tetragonal Hf5MoFe4 in No. 123 was studied in r²SCAN, where its maximum ρλ over the transport axes equals 53.1 ×10⁻¹⁶ Ω m².
Within r²SCAN, rhombohedral BaNiPdGa in No. 160 is found to have a free-carrier plasma frequency of 4.24 eV, a √⟨v_F²⟩ of 5.17 ×10⁵ m/s, a resistivity–mean free path product (ρλ) of 15.6 ×10⁻¹⁶ Ω m², an ω_p,min of 1.96 eV, a maximum plasma frequency of 5.01 eV and an electrical resistivity times electron mean free path (ρ·λ) for transport along the best axis of 11.5 ×10⁻¹⁶ Ω m².